Calculated properties

r²SCAN+rVV10 run on Imm2 Cu₂SnTe₃(101)/P3̄m1 Rb₂PtC₂(101̄0) stack finished: shortest interfacial contact distance = 2.70 Å, interface dipole (ID) = 2.53 eV
DFT (r2SCAN) run on Al₂O₄Sn (space group Ama2) finished: first-neighbor distance r(Al–O) = 1.73 Å, first-neighbor distance r(Sn–O) = 2.12 Å
DFT (r2SCAN) run on HScTe (space group P6̄m2) finished: formation energy relative to the convex hull = 14 meV atom⁻¹, cohesive energy Ec = 3.93 eV/atom, crystallographic density Dx = 5.75 g/cm³, formation energy with SOC = -1.050 eV/atom
DFT (r2SCAN) run on CeHf₂LiN₄ (space group Cmcm) finished: Fermi-level DOS including spin-orbit effects = 0.23 per eV per atom
DFT (r2SCAN) run on LiAuF5 (space group P-1) finished: average Bader charge of Li = 0.92 e, average Bader charge of Au = 1.89 e, average Bader charge of F = -0.56 e
DFT (r2SCAN) run on Cu5Sn (space group Cmmm) finished: Fermi-level DOS projected onto Cu 3d orbitals (per eV per Cu atom) = 0.090, Fermi-level DOS projected onto Sn 5s orbitals (per eV per Sn atom) = 0.073, Fermi-level DOS projected onto Sn 5p orbitals (per eV per Sn atom) = 0.48
r²SCAN+U run on BCoHO₉P₂Pb (space group P1̄) finished: electron occupation of the 6s subshell per lead atom = 1.9, VBM-referenced center of mass of the occupied Pb 6s partial DOS = -5.57 eV, electron occupation of the 6p subshell per lead atom = 0.8, VBM-referenced center of mass of the occupied Pb 6p partial DOS = -4.03 eV, electron occupation of the 3d subshell per cobalt atom = 7.2, VBM-referenced center of mass of the occupied Co 3d partial DOS = -2.18 eV
DFT (r2SCAN) run on YBe2B4O8(BO3) (space group Pna21) finished: formation energy = -2.89 eV/atom